Calculated properties

Crystal & Symmetry & Functional & Result \\
\hline
K$_2$AlTlTe$_4$ & I$\bar{4}$2m, No. 121 & BEEF-vdW & cell volume 578.4 Å³; number of formula units Z 2 \\
KRuO$_3$ & R$\bar{3}$, No. 148 & hybrid DFT (HSE06) & volume of the unit cell (hexagonal axes, 30 atoms) 436.2 Å³; volume per atom 14.54 Å³ \\
Ba2ZrTiO6 & Amm2 & revPBE & unit-cell volume 294.8 Å³; number of formula units Z 2 \\
Rb2PdCdHgCl8 & Cm & mBEEF & cell volume V (Z = 2) 779.6 Å³ \\
MnFeNi$_2$ & Fm$\bar{3}$m, No. 225 & DFT (r2SCAN) & cell volume (16 atoms) 191.7 Å³; volume per atom 11.98 Å³ \\
Co$_3$Fe & Pm$\bar{3}$m, No. 221 & BLYP & unit cell volume (Z = 1) 46.38 Å³; volume per atom 11.59 Å³ \\
K$_3$ZnH$_5$ & I4/mcm, No. 140 & DFT (r2SCAN) & unit cell volume 619.6 Å³; number of formula units Z 4; volume per atom 17.21 Å³ \\
skutterudite Ru$_4$CeP$_{12}$ & - & hybrid DFT (HSE06) & unit-cell volume (Z = 2) 515.8 Å³; volume per atom 15.17 Å³ \\
Cs$_3$MgCl$_5$ & I4/mcm, No. 140 & DFT (PBE) & unit cell volume 1346 Å³; number of atoms in the cell 36 \\
CaMg$_2$As$_2$ & P$\bar{3}$m1, No. 164 & DFT (PBEsol) & volume of the unit cell (Z = 1) 114.4 Å³; volume per atom 22.89 Å³ \\
BaTiO$_3$ & P4mm, No. 99 & DFT (PBEsol) & unit cell volume 253.2 Å³; number of atoms in the cell 20 \\
CuFe$_2$Co$_2$Ni$_7$ & P$\bar{4}$m2, No. 115 & MACE-MPA-0 (machine-learned potential) & volume of the conventional unit cell (Z = 1) 134.3 Å³ \\
HgPbF$_6$ & P$\bar{3}$, No. 147 & SevenNet-0 (machine-learned potential) & volume of the conventional unit cell (Z = 3) 450.3 Å³ \\
FeCo$_2$Ni & C2/m, No. 12 & EAM (force field) & unit cell volume (8 atoms) 89.92 Å³; volume per atom 11.24 Å³ \\
SrAl2Te4 & I422 & MACE-MPA-0 (machine-learned potential) & volume of the conventional unit cell (Z = 2) 480.2 Å³ \\
CoCu & P$\bar{6}$m2, No. 187 & DFT (PBE) & conventional cell volume (Z = 1) 23.05 Å³ \\